When Fe2AsP (space group P21/c) is calculated with r²SCAN, the volume of the conventional unit cell is 201.3 Å³ and the number of atoms in the cell is 16.

We ran r²SCAN on K2MgSi2O6 (space group I-42m) and found that its volume of the conventional unit cell is 871.6 Å³ and its number of atoms in the cell is 44.

When Ta4VNi (space group Amm2) is calculated with r²SCAN, the volume of the conventional unit cell (12 atoms) is 192.5 Å³ and the volume per atom is 16.04 Å³.

We ran CHGNet 0.3.0 (machine-learned potential) on wurtzite HgTe (space group P63mc) and found that its volume of the conventional unit cell (Z = 2) is 147.6 Å³.

When CaIn2As2 (space group R-3m) is calculated with r²SCAN, the volume of the conventional unit cell (hexagonal axes, Z = 3) is 404.3 Å³.

When SiO2 (space group R32) is calculated with PET-OMAD-S (machine-learned potential), the volume of the conventional unit cell (hexagonal axes) is 436.2 Å³, the number of formula units Z is 9 and the volume per atom is 16.16 Å³.

We ran DFT-LDA on beta-Ga2O3 (space group C2/m) and found that its volume of the conventional unit cell (Z = 4) is 205.7 Å³ and its volume per atom is 10.28 Å³.

We ran GFN1-xTB (tight binding) on SiGe3 (space group P-4m2) and found that its volume of the conventional unit cell is 94.88 Å³, its number of formula units Z is 1 and its volume per atom is 23.72 Å³.

When Sc2ZrIn (space group I-4m2) is calculated with r²SCAN, the volume of the conventional unit cell (8 atoms) is 182.5 Å³ and the volume per atom is 22.81 Å³.

When La2CCl (space group P63/mmc) is calculated with r²SCAN, the volume of the conventional unit cell is 190.2 Å³ and the number of atoms in the cell is 8.

When Cs2PbF6 (space group P-3m1) is calculated with HSE, the volume of the conventional unit cell (Z = 1) is 187.6 Å³.

When LaNiHgH2 (space group P63/mmc) is calculated with r²SCAN, the volume of the conventional unit cell is 147.9 Å³, the number of atoms in the cell is 10 and the volume per atom is 14.79 Å³.